Calculations on tetragonal Ti2RhSi2 (P4/mbm) with r2SCAN meta-GGA yield a Re(ε) at 633 nm of 9.0 and an absorptive part ε2 of the complex permittivity for 633 nm light of 24.
With r2SCAN meta-GGA, we obtain for tetragonal Au6ZnSb (P4/mmm) a Re(ε) at 633 nm of -15 and an absorptive part ε2 of the complex permittivity for 633 nm light of 16.
With r2SCAN meta-GGA, we obtain for orthorhombic Mg5Ir3 (Cmmm) a Re(ε) at 633 nm of -11 and an absorptive part ε2 of the complex permittivity for 633 nm light of 20.
With r2SCAN meta-GGA, we obtain for Ba2CaGa2 (R-3m) a Re(ε) at 633 nm of 4.2 and an absorptive part ε2 of the complex permittivity for 633 nm light of 14.